Computed values

compound & symmetry & system & functional & remark & absorption onset (α = 1 μm⁻¹) [eV] \\
\hline
FeMoO3 & R-3 & - & r²SCAN+U with independent particles and r²SCAN+U's gap, where absorption reaches 1 per μm & - & 1.68 \\
ZnAs2 & P21/c & - & r²SCAN with independent particles and HSE06's gap, where absorption reaches 1 per μm & - & 1.06 \\
breyite (monocalcium silicate) & - & gap: HSE06, wavelength: 589, thickness: 500 & r²SCAN with independent particles and HSE06's gap, where absorption reaches 1 per μm & 0.59 eV above the gap & 7.19 \\
InGaSe3 & P61 & gap: own, wavelength: 589, thickness: 500 & r²SCAN with independent particles and r²SCANh's gap, where absorption reaches 1 per μm & - & 2.55 \\
Fe2TiSi & Fm-3m & gap: G0W0, wavelength: 589, thickness: 500 & r²SCAN with independent particles and G0W0's gap, where absorption reaches 1 per μm & by direct transitions alone, 0.06 eV above the indirect gap & 0.93 \\
lithium vanadium disulfide & C2/m & - & r²SCAN+rVV10 with independent particles and HSE06's gap, where absorption reaches 1 per μm & by direct transitions alone, 0.19 eV above the indirect gap & 1.94 \\
YHfF7 & P21 & gap: own, wavelength: 589, thickness: 500 & r²SCAN with independent particles and r²SCAN0's gap, where absorption reaches 1 per μm & 0.38 eV above the gap & 10.87 \\